DFT results

[DD-RSH-CAM] Tm4O4(BO3)Cl [P2_1/c], oxygen vacancy (V_{O}), atomic position 4e: 0.08, 0.62, 0.59 (remark: further charges may be stable; 4f levels left out): (1-/2-) double acceptor level above the valence band = 7.21 eV, (1-/2-) double acceptor level below the conduction band = 0.87 eV